Task: estimate the r2SCAN meta-GGA result for BeCd₂ZnSe₄ (R3m).
Answer: harmonic mean of the directional hole effective masses 0.339 mₑ

Task: estimate the r2SCAN meta-GGA result for Ba₃SrSn₂O₈ (Amm2) (remark: doubtful).
Answer: harmonic mean of the directional hole effective masses 1.502 mₑ

Q: What does BLYP give for LiCuS (Cmcm)?
A: The harmonic mean of the directional hole effective masses is 0.345 mₑ.

Q: What does r2SCAN meta-GGA give for KRuF₆ (R3̄) (remark: doubtful: it relaxed to a cell whose proportions differ from the given one's by over 8%)?
A: The harmonic mean of the directional hole effective masses is 4.932 mₑ.